Calculated properties

compound	symmetry	functional	average volume per atom [A^3/atom]
TlInPb2	P4/mmm	r2SCAN	30